With PBEsol+DMFT, we obtain for Pt3PdSc4 in R-3m, rhombohedral an electronic heat capacity coefficient of 11.376 mJ/(mol K²).
With PBEsol+DMFT, we obtain for NiPt2 in I4/mmm an electronic heat capacity coefficient of 18.357 mJ/(mol K²).